DFT results

Formula  Symmetry  Functional  Result
scandium orthoaluminate (ScAlO3)  R-3, #148  GGA-PBEsol  volume of the conventional unit cell (hexagonal axes) 291.3 Å³; number of atoms in the cell 30
Hf2Mo3  R-3m, #166  LDA  unit cell volume (hexagonal axes, Z = 3) 250.6 Å³
LiPtIn2  Fm-3m, #225  MS2  volume of the unit cell (Z = 4) 273.9 Å³; volume per atom 17.12 Å³
α-cuprous azide  -  r2SCANh  conventional cell volume 421.8 Å³; number of atoms in the cell 32
YSc2N3  P2/m, #10  r²SCAN  volume of the unit cell 150.9 Å³; number of atoms in the cell 12
Cu2ScAlO4  C2/m, #12  GGA-PBE  unit-cell volume (Z = 2) 187.2 Å³
mu-Nb6Fe7  R-3m, #166  GGA-PBE  volume of the conventional unit cell (hexagonal axes) 546.3 Å³; number of formula units Z 3
MgCdRh8Zn4Si2  I4/mmm, #139  PET-OMAD-S (machine-learned potential)  cell volume V 429.2 Å³; number of atoms in the cell 32
PbTaO3  Fd-3m, #227  GGA-PBE  cell volume V (80 atoms) 1226 Å³
AlSCl  P3m1, #156  rVV10  volume of the conventional unit cell 70.48 Å³; number of atoms in the cell 3
SrCu2O2  I41/amd, #141  HSE  unit cell volume 296.0 Å³; number of atoms in the cell 20; volume per atom 14.80 Å³
cristobalite-type boron orthophosphate  -  r²SCAN  unit-cell volume 126.1 Å³; number of formula units Z 2
HfTaMoC3  C2, #5  GGA-PBE  cell volume V 135.9 Å³; number of formula units Z 2
Zr2PtSi2  Immm, #71  r²SCAN  cell volume V 169.3 Å³; number of atoms in the cell 10
CoNi3Al4  Pmmm, #47  MACE-MPA-0 (machine-learned potential)  volume of the conventional unit cell (8 atoms) 95.29 Å³
MgGeSi2N4  I-4, #82  GGA-PBEsol  volume of the unit cell 182.0 Å³; number of formula units Z 2; volume per atom 11.38 Å³
Pd2Co2Ni2Si3  Amm2  GGA-PBEsol  conventional cell volume (18 atoms) 212.4 Å³
YLuPAsO8  I-4m2, #119  LDA+U  volume of the unit cell 286.6 Å³; number of atoms in the cell 24
AgCuSc2Se4  I-42m, #121  AM05  unit cell volume (Z = 2) 403.7 Å³
Hf4B2GeZn  P-6m2, #187  HSE  cell volume (Z = 1) 140.2 Å³
HfTiWSi6  P2, #3  GGA-PBEsol  volume of the unit cell (9 atoms) 128.1 Å³; volume per atom 14.23 Å³
Ni9Sc2O12  C2/m, #12  r2SCAN+U  unit-cell volume 450.8 Å³; number of atoms in the cell 46; volume per atom 9.800 Å³
Sc3Pd2Al3Si  P-62m, #189  r²SCAN  conventional cell volume (Z = 1) 157.8 Å³
Au2Ga2Te3Se  C2, #5  r²SCAN  volume of the unit cell 458.5 Å³; number of atoms in the cell 16
Mg5Pd3Ag  P63/mcm, #193  r²SCAN  unit cell volume (Z = 2) 307.4 Å³
Co10Ni5Pt4Ge  P4/mmm  r²SCAN  cell volume V (Z = 1) 238.4 Å³
CsRbS  R-3m, #166  HSE  unit cell volume (hexagonal axes) 763.9 Å³; number of formula units Z 6; volume per atom 42.44 Å³
Sb4S3Se3  P21/m, #11  PBE+D3(BJ)  unit cell volume 498.9 Å³; number of formula units Z 2
Li3YAs2  P-3m1, #164  optB88-vdW  volume of the conventional unit cell 105.9 Å³; number of atoms in the cell 6
TiAlN  I-4m2, #119  PET-MAD-S 1.6 (machine-learned potential)  cell volume V 141.7 Å³; number of formula units Z 4
Zr5Ga  P4/mmm  r2SCAN+SOC  conventional cell volume (6 atoms) 131.6 Å³
ordered Ga0.6Al0.4N  I-4m2, #119  PET-OMAD-S (machine-learned potential)  conventional cell volume (20 atoms) 220.5 Å³; volume per atom 11.02 Å³